First-principles data

amorphous Ge24Se54Te22
functional: r²SCAN+rVV10
remark: a learned potential made the glass; its conductivities tend to be high
k_min(300 K) in the Cahill-Pohl model: 0.24 W/(m·K)
high-temperature amorphous limit of thermal conductivity (Cahill–Pohl): 0.24 W/(m·K)
longitudinal acoustic (LA) sound velocity v_LA: 2.12 km/s
transverse speed of sound: 1.15 km/s

BaAgAl6 [P4/mmm]
functional: DFT-PBEsol
bulk elastic modulus: 65 GPa

tetragonal SrTiO3
functional: DFT-HSE06
high-frequency dielectric constant ε_∞: 5.08
refractive index n: 2.25
optical birefringence: 0.003
reflectivity below the band gap: 0.149
electronic polarizability α_e: 8.20 Å³ per formula unit
measured: SrTiO3 (Pm-3m): electronic permittivity 6.2 (from n squared), refractive index 2.49; SrTiO3 (phase not stated): size of the birefringence 0.0024 (single crystal, fully 18O-substituted, approximate low-temperature maximum, under 1.40 kV/cm along [110], rotating analyzer)

K2PbZrS4 [P2/m]
functional: r²SCAN+rVV10
m_h at 4° to [100]: 0.24 m₀
hole effective mass along b: 0.45 m₀
m_h at 4° to the (001) plane normal: 2.2 m₀